HfC/F-terminated diamond(110) Schottky junction by r²SCAN with HSE06 band edges (remark: this method failed its lab check) → electron barrier 0.44 eV, hole barrier 4.86 eV
amorphous Zr0.7Si0.3O2 on 4H-SiC by r²SCAN with hybrid band edges (remark: a learned potential made the glass; this method failed a lab check: barrier for electrons) → electron barrier 0.883 eV
monolayer WSi2N4 on Pt3Sn(111) by r²SCAN+rVV10 with HSE06 band edges (remark: this method failed a lab check: a barrier's change between two contacts, against spectra) → electron barrier 1.32 eV, hole barrier 1.37 eV
P63/mmc Ru(10-10) on I4/mcm KN3(112) by r²SCAN+rVV10 with HSE06 band edges (remark: this method failed a lab check: a barrier's change between two metals on one substrate) → electron barrier 2.20 eV, hole barrier 3.32 eV
fcc Al(100) contact to tetragonal ZnP2(001) by r²SCAN+rVV10 with HSE06 band edges (remark: this method failed a lab check: a barrier's change between two metals on one substrate) → electron barrier 0.780 eV, hole barrier 1.34 eV
fcc Ag(100) contact to cubic BaZrO3(100) by r²SCAN+rVV10 with HSE06 band edges (remark: this method failed a lab check: a barrier's change between two metals on one substrate) → electron barrier 1.31 eV, hole barrier 3.37 eV
cubic YH2(111) contact to tetragonal FeF2(110) by r²SCAN+rVV10 with HSE06 band edges (remark: this method failed a lab check: a barrier's change between two metals on one substrate) → electron barrier 1.47 eV, hole barrier 2.24 eV
NiAl/In2AsP(001) Schottky junction by r²SCAN with HSE06 band edges (remark: this method failed a lab check: a barrier's change between two contacts on one III–V crystal; this method failed a lab check: a barrier's change between two nitrides or other such compounds on Si or Ge) → electron barrier -0.08 eV, hole barrier 0.83 eV
amorphous Ta2O5/GaSb interface by r²SCAN with hybrid band edges (remark: a learned potential made the glass; this method failed its lab check) → electron barrier 1.364 eV, hole barrier 3.799 eV
Fd-3m LiGa(111) on Fm-3m GeTe(111) by r²SCAN+rVV10 with HSE06 band edges (remark: this method failed a lab check: a barrier's change between two metals on one substrate) → electron barrier 0.64 eV, hole barrier -0.36 eV
VRh3 on 4H-SiC(000-1) by r²SCAN with HSE06 band edges (remark: this method failed its lab check) → electron barrier 2.11 eV, hole barrier 1.02 eV
Pb/InAlAs2(110) Schottky junction by r²SCAN with HSE06 band edges (remark: this method failed a lab check: a barrier's change between two contacts on one III–V crystal; this method failed a lab check: a barrier's change between two nitrides or other such compounds on Si or Ge) → electron barrier 0.83 eV, hole barrier 0.53 eV